Calculated properties

With r2SCAN meta-GGA, we obtain for RaBa2WO6 (I4/m, no. 87) a unit-cell volume of 347.2 Å³, a number of formula units Z of 2 and a volume per atom of 17.36 Å³. Calculations on Na2Be2Ni7ScAl12O36 (P3) with r2SCAN meta-GGA yield a unit cell volume of 545.4 Å³ and a number of atoms in the cell of 60. Calculations on In2Ga2N3As (R3m, no. 160) with GGA-PBEsol yield a unit cell volume (hexagonal axes, 24 atoms) of 383.4 Å³. Calculations on C2H4B6O7 (C2, no. 5) with GGA-PBE yield a volume of the conventional unit cell (Z = 2) of 962.5 Å³. Calculations on rhombohedral Ni3C with r2SCAN meta-GGA yield a conventional cell volume (hexagonal axes) of 230.0 Å³ and a number of atoms in the cell of 24. With TM, we obtain for K3Ag3As2 (R-3m) a conventional cell volume (hexagonal axes) of 636.2 Å³, a number of formula units Z of 3 and a volume per atom of 26.51 Å³. Calculations on LaScIn4 (P6/mmm) with HSE06 hybrid DFT yield a volume of the conventional unit cell (Z = 1) of 153.2 Å³. Calculations on In2GaAs3 (Cm, no. 8) with DFT-LDA yield a unit cell volume of 308.7 Å³ and a number of atoms in the cell of 12. With SevenNet-l3i5 (machine-learned potential), we obtain for Li2NbTaO6 (R3, no. 146) a unit cell volume (hexagonal axes) of 349.5 Å³, a number of formula units Z of 3 and a volume per atom of 11.65 Å³. With r2SCAN meta-GGA, we obtain for BaCa2MgSi2O8 (P-3) a volume of the unit cell (14 atoms) of 173.3 Å³. Calculations on Cu2O (Pn-3m) with SevenNet-l3i5+D3(BJ) (machine-learned potential) yield a unit cell volume of 75.42 Å³ and a number of atoms in the cell of 6. Calculations on Au5Zn2Al2 (C2/m, no. 12) with r2SCAN meta-GGA yield a volume of the unit cell of 300.4 Å³, a number of formula units Z of 2 and a volume per atom of 16.69 Å³.